r2SCAN+rVV10 gives AgGa5Se8 (P-42m) a G-modulus of 20.3 GPa, an E of 52.6 GPa, a ν of 0.29, a crystal density of 5.28 g/cm3, a bulk modulus of elasticity of 41.5 GPa and a universal anisotropic index of 1.1.
r2SCAN+rVV10 predicts that SnP2Se6 (R3) has a G-modulus of 15.4 GPa, an E of 37.3 GPa, a ν of 0.21, a crystal density of 4.64 g/cm3, a bulk modulus of elasticity of 19.2 GPa and a universal anisotropic index of 2.7.
r2SCAN+rVV10 predicts that CrSeS (P-6m2) has a G-modulus of 22.6 GPa, an E of 57.0 GPa, a ν of 0.26, a crystal density of 4.85 g/cm3, a bulk modulus of elasticity of 31.0 GPa and a universal anisotropic index of 5.3.
r2SCAN+rVV10 predicts that the palladium rhodium telluride PdRh2Te6 (P-31m) has a G-modulus of 25.4 GPa, an E of 67.0 GPa, a ν of 0.32, a crystal density of 8.23 g/cm3, a bulk modulus of elasticity of 57.6 GPa and a universal anisotropic index of 0.49.
r2SCAN+U gives the chromium tin molybdenum oxide CrSnMoO6 (P42nm) a G-modulus of 112 GPa, an E of 289 GPa, a ν of 0.29, a crystal density of 6.03 g/cm3, a bulk modulus of elasticity of 226 GPa and a universal anisotropic index of 1.3.
r2SCAN predicts that Y2In3Ga3 (Pmmm) has a G-modulus of 33.1 GPa, an E of 85.2 GPa, a ν of 0.29, a crystal density of 6.94 g/cm3, a bulk modulus of elasticity of 66.4 GPa and a universal anisotropic index of 0.04.
r2SCAN+U predicts that CuMn5(PO4)4 (P21) has a G-modulus of 38.5 GPa, an E of 98.2 GPa, a ν of 0.28, a crystal density of 3.83 g/cm3, a bulk modulus of elasticity of 70.7 GPa and a universal anisotropic index of 0.40.
r2SCAN gives the titanium gallium germanide TiGa2Ge (I4/mmm) a G-modulus of 47 GPa and an E of 124 GPa.
r2SCAN gives the tantalum phosphide Ta12P7 (P-6) a G-modulus of 116 GPa, an E of 298 GPa, a ν of 0.29, a crystal density of 13.5 g/cm3, a bulk modulus of elasticity of 232 GPa and a universal anisotropic index of 0.23.
r2SCAN predicts that Ag2GaBSe4 (I-4) has a G-modulus of 15 GPa and an E of 43 GPa.
r2SCAN gives Na5Ho4Si4O16F (I-4) a G-modulus of 57.2 GPa, an E of 148 GPa, a ν of 0.30, a crystal density of 5.43 g/cm3, a bulk modulus of elasticity of 121 GPa and a universal anisotropic index of 0.13.
r2SCAN predicts that As2S2O9 (P21/c) has a G-modulus of 7 GPa and an E of 18 GPa.